Simulation summary

Crystal & Symmetry & Method & Unit cell volume [Å³] & Number of formula units Z \\
\hline
As4Cd2InV & I-4, #82 & hybrid DFT (HSE06) & 421.3 & 2 \\